Formula & Space group & System & Theory & Remark & Result \\
\hline
a-HfO2/Ta3Ba interface & - & - & r²SCAN & a learned potential made the glass & workfunction of the detached gate metal 2.49 eV; unrelaxed Wad 2.32 J m⁻² \\
G-phase Zr6Ni16Ge7 & - & - & r²SCAN & - & vib. free energy (50 K) 34 meV atom⁻¹; vib. free energy (100 K) 32 meV atom⁻¹; vib. free energy (200 K) 17 meV atom⁻¹; vib. free energy (298 K) -9 meV atom⁻¹; vib. free energy (600 K) -132 meV atom⁻¹; vib. free energy (1000 K) -353 meV atom⁻¹ \\
Ta3Sn & P4/mmm & - & r²SCAN & - & plasma frequency 4.04 eV; Fermi velocity vF (rms) 3.53 ×10⁵ m/s; product of electrical resistivity ρ and carrier mean free path λ 11.9 ×10⁻¹⁶ Ω m²; ωp,min 3.73 eV; plasma frequency along the direction where it is highest 4.60 eV; resistivity × MFP along the best axis 9.59 ×10⁻¹⁶ Ω m² \\
Ca5Al2Bi & I4/mcm & - & r²SCAN & - & N(EF) with SOC 0.61 per eV per atom \\
LiYW2O8 & P2/c & - & r²SCAN & - & C46 15.7 GPa \\
La4Pt2In5 & P2/m & - & r²SCAN & - & N(EF) with SOC 0.70 per eV per atom \\
Zn11SnTe8Se4 & P1 & - & HSE06 & - & theoretical E_gap 1.22 eV \\
BaTi2O5 & C2/m & holes & HSE06 + spin-orbit coupling & - & S at carrier concentration 1e+18 cm⁻³ and T = 600 K 712 uV/K; S at carrier concentration 1e+19 cm⁻³ and T = 600 K 513 uV/K; S at carrier concentration 1e+20 cm⁻³ and T = 600 K 314 uV/K; S at carrier concentration 1e+21 cm⁻³ and T = 600 K 116 uV/K \\
rock-salt LaBi(100)/cubic RuGe(100) & - & - & r²SCAN+rVV10 & - & minimum interfacial distance 2.74 Å; dipole-induced potential shift at the interface -0.811 eV \\
CuRhO2 & P63/mmc & - & r²SCAN + spin-orbit coupling & The undoped crystal's own electrons and holes change the coefficient by 10 μV/K or more up to 10¹⁹ per cm³ at 900 K, and the second set's often at heavier doping and lower temperature too. Those values, of which some even have their sign reversed, hang on the gap, and on giving electrons and holes the same relaxation time. r2SCAN usually makes a gap too narrow. HSE06 gives these bands a gap of 2.25 eV & undoped a-axis Seebeck coefficient at 600 K -424 uV/K; undoped a-axis Seebeck coefficient at 900 K -308 uV/K; intrinsic Seebeck coefficient along the c axis at 600 K -883 uV/K; intrinsic Seebeck coefficient along the c axis at 900 K -632 uV/K \\
ScRhAu2 & P4/mmm & -3% uniaxial strain along [110] & PBEsol+DMFT & - & max. long-lived d moment (PM state) 0.020 μB; largest instantaneous d-electron local moment 1.144 μB; quasiparticle mass renormalisation 1.016 \\
In3Al2As5 & C2/m & - & r²SCAN & - & volume per atom 21.1 Å3/atom \\